First-principles data

* C7H19Cl2IrOP2 (Pc, no. 7): r2SCAN+rVV10 atomisation energy per atom including spin-orbit effects 4.05 eV atom⁻¹
* OsCl2F2 (Cmmm): r2SCAN+rVV10 atomisation energy per atom including spin-orbit effects 3.84 eV atom⁻¹
* K2Pt(CN)4Cl2 (P2_1/c, no. 14): r2SCAN meta-GGA atomisation energy per atom including spin-orbit effects 4.87 eV atom⁻¹
* HfZnPN (R-3m): r2SCAN meta-GGA atomisation energy per atom including spin-orbit effects 5.00 eV atom⁻¹
* intermetallic MgTaRuIr (F-43m, no. 216): r2SCAN meta-GGA atomisation energy per atom including spin-orbit effects 6.07 eV atom⁻¹